First-principles data

TaNiSi4 (R-3m) was studied in r²SCAN, where its density of states within about 0.2 eV of the Fermi level equals 0.413 states/eV per atom, its Drude plasma energy (mean over directions) equals 4.855 eV, its resistivity times mean free path, ρλ (mean over directions) equals 12.26 10⁻¹⁶ Ω m² and its resistivity times mean free path, ρλ (in the basal plane) equals 13.04 10⁻¹⁶ Ω m².